the study of adsorption in HSE06 (starting from r²SCAN+rVV10's structures) gives monoclinic Zn2CdTe3(010) surface [Cc, no. 9] an adsorption energy of O by HSE06 of 2.18 eV, an adsorption energy of S by HSE06 of 0.68 eV and an adsorption energy of O less that of S by HSE06 of 1.50 eV.
the study of adsorption in HSE06 (starting from r²SCAN's structures) gives tetragonal SnTa2(110) surface [I4/mmm, no. 139] an adsorption energy of O by HSE06 of -1.75 eV.
the study of adsorption in HSE06 (starting from r²SCAN's structures) predicts that triclinic Ti9ScN9(-121) surface [P-1, no. 2] has an adsorption energy of O by HSE06 of -2.428 eV.